Calculated properties

Formula; Symmetry; Theory; Result
yttrium ruthenium oxide Y6RuO12; #148; r2SCAN meta-GGA; "unit cell volume (hexagonal axes) 766.1 Å³; number of atoms in the cell 57; volume per atom 13.44 Å³"
lanthanum silicide La3Si2; #127; DFT (PBEsol); unit cell volume (10 atoms) 267.7 Å³
tantalum niobium silicide Ta2NbSi; #40; r2SCAN meta-GGA; "cell volume 265.1 Å³; number of atoms in the cell 16; volume per atom 16.57 Å³"
Zr-Ag-Al compound Zr2AgAl2; #127; DFT (PBEsol); "unit cell volume 186.8 Å³; number of formula units Z 2; volume per atom 18.68 Å³"
calcium hafnium palladium phosphide CaHfPd4P4; #12; DFT (PBE); "cell volume 337.9 Å³; number of formula units Z 2"
Ni3CuIn2; P-6m2; PET-OMat-S (machine-learned potential); "cell volume V 85.90 Å³; number of formula units Z 1"
Nb4Co4Ga2BiSb; #82; PET-OMat-S (machine-learned potential); "unit-cell volume 409.1 Å³; number of atoms in the cell 24; volume per atom 17.04 Å³"
scandium aluminum phosphide ScAlP; #129; r2SCAN+rVV10; "cell volume 1398 Å³; number of atoms in the cell 78"
ordered InSb0.5As0.5; #115; DFT (PBE); "cell volume 130.7 Å³; number of atoms in the cell 4; volume per atom 32.67 Å³"
niobium beryllium germanide Nb2BeGe; #11; r2SCAN meta-GGA; "conventional cell volume 117.7 Å³; number of atoms in the cell 8; volume per atom 14.71 Å³"
magnesium gallium oxide Mg2Ga2O5; #12; r2SCAN meta-GGA; "volume of the conventional unit cell (Z = 4) 361.4 Å³; volume per atom 10.04 Å³"
Mn-Pt-Pd-Co compound MnPtPd2Co4; #47; DFT (PBE); unit cell volume (Z = 1) 104.8 Å³